crystal  symmetry  method  result
tetragonal Mn₃PtP  No. 115  DFT-PBEsol  net moment 0.00 μB/formula unit
monoclinic Li₂InAlS₄  No. 7  DFT (r2SCAN)  magnetic moment 0.00 μB per formula unit